First-principles data

1. PbLi8O6 (R-3, rhombohedral): MACE-MPA-0 (machine-learned potential) cell volume V (hexagonal axes, 45 atoms) 431.7 Å³, volume per atom 9.593 Å³